Calculated properties

formula	symmetry	case	theory	lowest optical phonon frequency at Γ (imaginary shown as negative) [cm-1]
rock-salt VC	-	shear strain of +2.25% between the [110] and [001] directions	GFN1-xTB (tight binding)	424.3
Pb₃CdSSe₃	No. 44	-1% (001) biaxial strain	r2SCAN+rVV10	29.93